Computed values

compound, symmetry, theory, result
Mo5Si2As, I4/mcm, r2SCAN meta-GGA, unit-cell volume 465.9 Å³; number of atoms in the cell 32; volume per atom 14.56 Å³
AuCrSe2, R3m, r2SCAN meta-GGA, unit-cell volume (hexagonal axes) 251.6 Å³; number of formula units Z 3
cubic perovskite TlMnCl3, Pm-3m, DFT-LDA, unit-cell volume (Z = 1) 111.7 Å³
HfGe2Si3N8, Cm, DFT (PBE), unit cell volume 280.9 Å³; number of formula units Z 2
KTl(CN)4, I41/a, r2SCAN meta-GGA, cell volume 827.2 Å³; number of atoms in the cell 40
PdNb2Te6, C2/m, optB88-vdW, volume of the unit cell (18 atoms) 519.8 Å³; volume per atom 28.88 Å³
NaLaTi2O6, P4/mmm, r2SCAN meta-GGA, cell volume V (Z = 1) 117.0 Å³
CSiO4, F-43m, PBEsol+U, volume of the conventional unit cell (Z = 4) 321.0 Å³
K2TaBiS6, P4/mmm, SevenNet-0 (machine-learned potential), cell volume (10 atoms) 267.3 Å³; volume per atom 26.73 Å³
V3W13SnAs, I4mm, DFT (PBEsol), unit cell volume (Z = 2) 569.5 Å³
CsInSb4, Pnma, r2SCAN meta-GGA, volume of the unit cell 937.0 Å³; number of formula units Z 4
Ti18S19, Cm, r2SCAN meta-GGA, unit cell volume (74 atoms) 1117 Å³; volume per atom 15.09 Å³
SbFeO3, R3c, DFT (PBEsol), "conventional cell volume (hexagonal axes, 30 atoms) 365.0 Å³; volume per atom 12.17 Å³"
PbVBO5, P3_121, r2SCAN+rVV10, volume of the conventional unit cell 309.1 Å³; number of atoms in the cell 24; volume per atom 12.88 Å³
PbCrSiO5, P-1, r2SCAN+U, unit cell volume (Z = 2) 188.5 Å³; volume per atom 11.78 Å³
PtCoO2, R-3m, PET-OMAD-S (machine-learned potential), "conventional cell volume (hexagonal axes, Z = 3) 120.8 Å³"